DFT results

F4PbPd (I4/mcm) / r2SCAN meta-GGA / Cv (T = 50 K): 43.2 J/(mol K) / Cv (T = 100 K): 81.6 J/(mol K) / Cv (T = 200 K): 118.2 J/(mol K) / Cv (T = 298 K): 132.6 J/(mol K) / Cv (T = 600 K): 145.2 J/(mol K) / Cv (T = 1000 K): 148.2 J/(mol K)